DFT results

* iron oxide (Fe$_{3}$O$_{4}$) [Imma, #74], (101)-oriented surface, Fe termination above Fe and 4 O: r²SCAN work function 3.57 eV [lab value: Fe3O4 (magnetite, Fd-3m): work function = 5.2 eV (approximate value)]
* strontium iron niobium oxide (Sr$_{2}$FeNbO$_{6}$) [Fm$\bar{3}$m, #225]: r2SCAN+U electron effective mass 2.10 m_e
* intermetallic V$_{2}$Cr$_{3}$ [I4/mmm, #139], Ta$_\text{V}$ defect, 1 in 10: r²SCAN lattice constant a 2.894 Å, lattice constant c 14.55 Å, mean distance from the doped site to its 8 nearest neighbours 2.569 Å, change in volume per atom 1.808 %
* yttrium cobalt silicide (Y$_{2}$Co$_{3}$Si) [R$\bar{3}$m, #166]: r²SCAN width of hyperbolic range 0.00 eV, mean interband ε2 from 800 to 2500 nm 45
* AuIrPtZn$_{3}$Zr$_{3}$ [P$\bar{6}$, #174]: r²SCAN states at the Fermi level per eV per atom of its element (Zr 4d) 0.74, states at the Fermi level per eV per atom of its element (Ir 5d) 0.21, states at the Fermi level per eV per atom of its element (Pt 5d) 0.16, states at the Fermi level per eV per atom of its element (Au 5d) 0.059, states at the Fermi level per eV per atom of its element (Zn 3d) 0.007
* calcite-type BO$_{3}$Sc, N$_\text{O}$ defect: HSE06 (remark: further charges may be stable) transition level above valence band (0/-1) 2.88 eV, transition level below conduction band (0/-1) 3.42 eV
* AmPO4 [P21/c]: r²SCAN energy above hull 0.0 meV/atom, cohesive energy 5.84 eV/atom, density 7.66 g/cm³, formation energy with spin-orbit coupling -3.015 eV/atom
* calcium nickel iridium antimonide (Ca$_{2}$Ni$_{3}$IrSb$_{4}$) [P$\bar{4}$m2, #115]: r²SCAN resistivity times mean free path along worst axis 27.7 ×10⁻¹⁶ Ω m²
* silver copper selenide (AgCuSe) [C2/m, #12]: r²SCAN elastic constant (C46) -6.6 GPa
* intermetallic CrAl [Fd$\bar{3}$m, #227]: r²SCAN formation energy -0.17 eV/atom
* Eu2Pd2In [C2/c]: r²SCAN magnetisation 1.37 T, spin polarisation at Fermi level 53 %
* nickel scandium oxide (Ni$_{2}$Sc$_{2}$O$_{7}$) [Fd$\bar{3}$m, #227], (100)-oriented surface, a half-occupied layer of Ni$_{2}$Sc$_{2}$ termination above O: r2SCAN+U work function 6.29 eV